First-principles data

DFT-PBEsol run on antiperovskite SnSr₃O finished: unit cell volume (5 atoms) = 131.9 Å³
EAM (force field) run on Ta2NiMo6 (C2/m) finished: unit cell volume (Z = 2) = 283.0 Å³, volume per atom = 15.72 Å³
MACE-MPA-0 (machine-learned potential) run on ZrHfPbBaO₆ (Pmmm) finished: unit cell volume (Z = 1) = 149.0 Å³
DFT-PBE run on RhBa₂ (Fm-3m) finished: unit-cell volume (12 atoms) = 433.0 Å³
DFT (LDA) run on AgLi₄Br₅ (R3m) finished: unit cell volume (hexagonal axes, 30 atoms) = 721.7 Å³, volume per atom = 24.06 Å³
DFT (r2SCAN) run on La15MoO16Se3S8Cl (Pm) finished: unit cell volume (Z = 1) = 904.2 Å³
DFT (r2SCAN) run on Cu6GaGe (P-6m2) finished: cell volume = 98.08 Å³, number of formula units Z = 1
r2SCAN+D3(BJ) run on Cd₂Ca₅Ba₃ (P1) finished: unit cell volume = 416.3 Å³, number of formula units Z = 1
DFT-PBEsol run on LaYSe3 (Fdd2) finished: cell volume (Z = 16) = 2471 Å³, volume per atom = 30.89 Å³
DFT-PBEsol run on VTaCN (P-3m1) finished: cell volume = 79.76 Å³, number of atoms in the cell = 8, volume per atom = 9.970 Å³
r2SCAN+D3(BJ) run on TiTe₃ (P2₁/m) finished: unit cell volume (8 atoms) = 216.8 Å³, volume per atom = 27.10 Å³
SevenNet-l3i5 (machine-learned potential) run on HgPb₂Te₂Cl₂ (C2/m) (remark: doubtful: it relaxed to a cell whose proportions differ from the given one's by over 8%) finished: volume of the unit cell (Z = 2) = 528.4 Å³
DFT-PBEsol run on W (Im-3m) finished: unit-cell volume = 31.39 Å³, number of atoms in the cell = 2, volume per atom = 15.70 Å³
PET-OMat-S (machine-learned potential) run on MgZnO2 (P3m1) finished: unit-cell volume = 49.24 Å³, number of formula units Z = 1, volume per atom = 12.31 Å³
DFT (r2SCAN) run on Cu₃Mg (Pmmn) finished: unit cell volume = 104.1 Å³, number of formula units Z = 2, volume per atom = 13.01 Å³
vdW-DF3-opt2 run on SnSe (P213) finished: unit cell volume (32 atoms) = 923.2 Å³